Simulation summary

[SevenNet-l3i5 (machine-learned potential)] Ca-Ag compound CaAg (space group No. 63): volume of the unit cell = 219.2 Å³, number of atoms in the cell = 8, volume per atom = 27.40 Å³
[HSE06] Y-Lu-Ru-Ni compound YLu₅Ru₄Ni₂ (space group No. 139): volume of the unit cell (Z = 2) = 442.6 Å³, volume per atom = 18.44 Å³
[r2SCAN] Nb₂CN (space group No. 194): unit cell volume = 89.60 Å³, number of atoms in the cell = 8, volume per atom = 11.20 Å³
[r2SCAN] ThU3S4 (space group Pm-3m): unit cell volume (8 atoms) = 180.6 Å³
[r2SCAN] D019 Ti₃Ga (space group No. 194): cell volume = 129.3 Å³, number of formula units Z = 2
[LDA] 4H-SnS₂ (space group No. 186): conventional cell volume (Z = 2) = 129.7 Å³, volume per atom = 21.62 Å³
[r²SCANh] magnesium chromium fluoride (MgCrF₆) (space group No. 148): cell volume V (hexagonal axes, 24 atoms) = 287.5 Å³
[PBEsol] Ge4Ir6As4S9 (space group Cmc21): volume of the conventional unit cell (92 atoms) = 1546 Å³
[PBEsol] hafnium nitride (HfN) (space group No. 194): cell volume V = 182.6 Å³, number of formula units Z = 8, volume per atom = 11.41 Å³
[SevenNet-0 (machine-learned potential)] Fe₄C₂AsCl (space group No. 187): unit cell volume (Z = 1) = 93.07 Å³
[r2SCAN] RbAs2F7 (space group C2/c): cell volume V (40 atoms) = 668.4 Å³
[r2SCAN] potassium calcium phosphide (KCaP) (space group No. 129): volume of the conventional unit cell (6 atoms) = 188.3 Å³
[PBE+U] potassium manganese oxide (K₃Mn₂O₄) (space group No. 70): volume of the unit cell (72 atoms) = 1239 Å³
[r2SCAN] BaPt2As (space group I-42d): conventional cell volume = 442.2 Å³, number of atoms in the cell = 16
[HISS] Ca2YTe3 (space group P-3m1): volume of the conventional unit cell = 185.8 Å³, number of atoms in the cell = 6
[r2SCAN] Cr-Co-Ga compound Cr₂CoGa (space group No. 51): volume of the unit cell (Z = 2) = 99.76 Å³